Formula, Space group, Case, Functional, Result
MgZn2S3, Imm2, -, r2SCAN meta-GGA, ⟨V_Bader⟩(Mg) 6.3 Å^3; ⟨V_Bader⟩(Zn) 13.3 Å^3; ⟨V_Bader⟩(S) 30.2 Å^3
Fe3In4, C2/m, -, GGA-PBEsol, cell parameter a 12.16 Å; b-axis lattice constant 4.234 Å; cell length c 5.343 Å; density ρ 8.170 g/cm3; mean nearest-neighbour (NN) spacing 2.584 Å; conventional unit-cell parameter β 112.1 degrees
KAmSe4, P4/nbm, -, r²SCAN+rVV10, bare plasma frequency ωpl 0.90 eV; r.m.s. Fermi speed 1.98 ×10⁵ m/s; interconnect figure of merit ρλ 141 ×10⁻¹⁶ Ω m²; minimum plasma frequency 0.11 eV; maximum plasma frequency 1.10 eV; ρ0λ along the best axis 94.6 ×10⁻¹⁶ Ω m²
Sr3Ag2Sn3, Cmcm, -, r²SCAN+rVV10, shear modulus 28 GPa; Young's modulus E 70 GPa
magnesium phosphide, Ia-3, -, r2SCAN meta-GGA, effective longitudinal optical phonon frequency 48 meV
Ba2Ti2Te5, Pm, -, r2SCAN meta-GGA, V/N 34.5 Å³/atom
MgSc2S4, C2/m, -, r2SCAN meta-GGA, density ρ 2.79 g/cm3; cohesive energy (E_coh) 5.13 eV per atom
HfV2Al2In2, Imm2, -, HSE06 hybrid DFT, formation energy from the elements -0.13 eV per atom
1T-vanadium disulfide, P-3m1, -, SCAN+rVV10, DOS within ~0.2 eV of EF 0.723 states/eV per atom; mean carrier speed at the Fermi energy 3.147 10⁵ m/s
Zn3Al2S6, R3, (11-23) slab, r2SCAN meta-GGA, surface energy σ 0.63 J/m^2
Cs2SeF2Cl4, I4/mmm, -, r2SCAN meta-GGA, V/N 29.1 Å³/atom
Sc4RhPt2, R-3m, -, r2SCAN meta-GGA, second-order elastic constant C11 192 GPa; second-order elastic constant C12 87.3 GPa; second-order elastic constant C13 93.5 GPa; second-order elastic constant C33 171 GPa; second-order elastic constant C44 64.1 GPa; second-order elastic constant C14 16.0 GPa